Simulation summary

When RbNbO₃ [#221] is calculated with r²SCAN with spin-orbit coupling, the r2SCAN valence-band split-off energy is 0.018 eV, the valence-band-edge spin splitting calculated with r²SCAN is 0.000 meV, the valence-band-edge Rashba constant calculated with r²SCAN is 0.00 eV Å, the spin-orbit split-off energy ΔSO of the conduction band in r2SCAN is 0.118 eV and the r²SCAN spin-splitting energy ΔE at the CBM is 0.000 meV.

We ran r²SCAN with spin-orbit coupling on Tl₃NbTe₄ [#217] and found that its r2SCAN valence-band split-off energy is 0.398 eV, its valence-band-edge spin splitting calculated with r²SCAN is 0.000 meV, its r²SCAN spin-splitting energy ΔE at the CBM is 101 meV and its Rashba coupling strength αR at the bottom of the conduction band in r2SCAN is 1.28 eV Å.